Calculations on triclinic Na$_3$Ti$_2$VO$_6$ in P-1 with r2SCAN+U yield a shortest Ti–O distance of 1.92 Å, a shortest V–O distance of 2.12 Å and a shortest Na–O distance of 2.31 Å.
Calculations on rhombohedral Li$_2$PuPd$_2$P$_2$ in R-3m with DFT-r2SCAN yield a shortest Pd–P distance of 2.40 Å, a shortest Li–P distance of 2.53 Å and a shortest Pu–P distance of 3.01 Å.